Computed values

AlGaSe5 (I-4, no. 82) / PBEsol+D3(BJ) / unit cell volume (14 atoms) 309.5 Å³
Ca3AgSn3Bi2 (P-62m) / r2SCAN+rVV10 / unit cell volume 253.3 Å³ / number of formula units Z 1
La3N2F2 (R-3m) / r2SCAN+D4 / unit cell volume (hexagonal axes, 21 atoms) 376.1 Å³
CaMnBO4 (Ccc2, no. 37) / PBE+U / unit cell volume 785.7 Å³ / number of atoms in the cell 56